First-principles data

CoNiAs (Pnma, no. 62) | DFT-r2SCAN | ΔE_f -0.13 eV atom⁻¹
PuAl2Si2 (Imma, no. 74) | DFT-r2SCAN | density of electronic states at ε_F 0.37 per eV per atom
NaAlH4 (I4_1/a, no. 88), conduction electrons | r2SCAN + spin-orbit coupling | peak relaxation-time-normalized power factor at 300 K 21 ×10¹⁰ W/(m K² s) | peak relaxation-time-normalized power factor at 600 K 65 ×10¹⁰ W/(m K² s) | peak relaxation-time-normalized power factor at 900 K 110 ×10¹⁰ W/(m K² s)
CaCo2GeSi (I4mm, no. 107), (001) slab, terminated by a half layer of Ca over Si | DFT-r2SCAN | E_vac − E_F 1.89 eV
Ca6ZnIn5 (Cmmm, no. 65) | DFT-r2SCAN | 400–700 nm absorption cross section per volume of a sphere in water in the small-particle limit 24 μm²/μm³ | 700–1350 nm absorption cross section per volume of a sphere in water in the small-particle limit 6.6 μm²/μm³
Sc2InS (R3m, no. 160) | DFT-r2SCAN | highest phonon energy ħω_max 46 meV
Er6Zn23Ge (Fm-3m) | DFT-r2SCAN | reflection dip wavelength λ_dip 480 nm | R_min at the reflectivity dip 55 %
PtTe2 (Cmcm, no. 63) | r2SCAN+rVV10 | elastic shear modulus 39.1 GPa | Young's modulus of elasticity 98.6 GPa | transverse contraction ratio 0.26 | ρ_calc 10.1 g/cm³ | B 63.0 GPa | universal anisotropy 1.5; vs experiment: PtTe2 (moncheite, P-3m1): density = 10.16 g/cm³
AsBi3P2 (Cm, no. 8) | MACE-MPA-0+D3(BJ) (machine-learned potential) | volume 26.6 Å3/atom
CuInZrTe3 (Cmcm, no. 63) | r2SCAN+rVV10 | real part of the dielectric constant at a wavelength of 633 nm 11 | imaginary dielectric function ε_2(633 nm) 20
Pt (I4/mmm, no. 139) | DFT-r2SCAN | 400–700 nm absorption cross section per volume of a sphere in water in the small-particle limit 11 μm²/μm³ | 700–1350 nm absorption cross section per volume of a sphere in water in the small-particle limit 2.1 μm²/μm³
Sr2TiPt4Sn3 (P-4m2, no. 115) | DFT-r2SCAN | principal component of the electric field gradient at the strontium site 1.79 ×10²¹ V/m² | asymmetry parameter of the electric field gradient at Sr 0.58 | unsigned quadrupole coupling constant (QCC) of Sr 13.2 MHz | highest nuclear quadrupole resonance frequency of strontium 2.14 MHz | principal component of the electric field gradient at the titanium site 1.19 ×10²¹ V/m² | asymmetry parameter of the electric field gradient at Ti 0.00